Simulation summary

AlNi$_{2}$Hf$_{2}$ (Cmmm, no. 65); DFT (r2SCAN); reflectance (450 nm): 50 %; reflectance (550 nm): 50 %; reflectance (633 nm): 54 %; reflectance (650 nm): 55 %